Calculated properties

Q: What does r2SCAN meta-GGA give for Al3MgSc12 [No. 123]?
A: The mean net atomic charge of Sc from Bader analysis is 0.77 e, the mean net atomic charge of Mg from Bader analysis is -1.15 e and the mean net atomic charge of Al from Bader analysis is -2.40 e.